- CuS2 (Pa-3), neutral Cu vacancy, 24-atom cell, S-rich: DFT (PBEsol) formation energy E<sub>f</sub> 0.49 eV
- TiHf2NbO8 (P1), neutral Hf vacancy (site 2 of 2), 36-atom cell, from the pure elements: r2SCAN meta-GGA (remark: doubtful: it includes the strain energy of another functional's geometry) formation energy E<sub>f</sub> 7.35 eV
- α-IrSn<sub>4</sub>, neutral tin vacancy (V<sub>Sn</sub>), 3b site at (0.08, 0, 5/6), in the Sn-rich limit: r2SCAN meta-GGA formation energy E<sub>f</sub> 0.20 eV
- Sc<sub>6</sub>Sn<sub>2</sub>O (P-3m1), neutral hydrogen in an interstitial position (H<sub>i</sub>), relative to the pure elements, supercell of 27 atoms: HSE06 hybrid DFT (remark: doubtful: it includes the strain energy of another functional's geometry) formation energy E<sub>f</sub> -0.64 eV
- Sr3Cu2Ge3 (Cmcm), neutral Ge interstitial, 32-atom cell, from the pure elements: PET-MAD-S 1.6 (machine-learned potential) formation energy E<sub>f</sub> 0.08 eV
- CdHg<sub>5</sub>STe<sub>5</sub> (Cm), neutral tellurium-on-mercury antisite (Te<sub>Hg</sub>) (site 2 of 5), relative to the pure elements, supercell of 36 atoms: r2SCAN+D3(BJ)-ATM (remark: doubtful: it includes the strain energy of another functional's geometry) formation energy E<sub>f</sub> 1.55 eV
- Zr<sub>6</sub>CoGa<sub>2</sub> (P-62m), neutral gallium vacancy (V<sub>Ga</sub>), gallium chemical potential at its upper limit: r2SCAN meta-GGA formation energy E<sub>f</sub> 3.32 eV
- LaPd9In2 (P4/mmm), neutral Pd vacancy (site 1 of 4), 24-atom cell, from the pure elements: SG4 (remark: doubtful: it includes the strain energy of another functional's geometry) formation energy E<sub>f</sub> 1.46 eV
- Ga7AlSe5S3 (P3m1), neutral S vacancy (site 2 of 3), 48-atom cell, from the pure elements: HSE06+D3(BJ) (remark: doubtful: it includes the strain energy of another functional's geometry) formation energy E<sub>f</sub> 3.92 eV
- Cs<sub>4</sub>Fe<sub>2</sub>O<sub>5</sub> (C2/c), neutral cesium vacancy (V<sub>Cs</sub>) (6-fold site), relative to the pure elements, supercell of 44 atoms: MS-PBEl (remark: not the ground state; doubtful: it includes the strain energy of another functional's geometry) formation energy E<sub>f</sub> 1.92 eV
- Au<sub>5</sub>In<sub>3</sub> (Cmcm), neutral indium vacancy (V<sub>In</sub>) (9-fold site), in the gold-rich limit, using a cell of 32 atoms: r2SCAN meta-GGA formation energy E<sub>f</sub> 0.79 eV